At the hybrid DFT (HSE06) level, Li2ZnGeO4 (space group Pc) shows a calculated band gap E_g of 5.10 eV.

At the r2SCAN+U level, a neutral vacant nickel site (VNi) in orthorhombic Ruddlesden–Popper La4Ni3O10 (space group No. 64) (at (0, 0.14, 1.0), Wyckoff 8f, μ_Ni at the Ni-rich limit) shows a defect formation energy of 2.85 eV.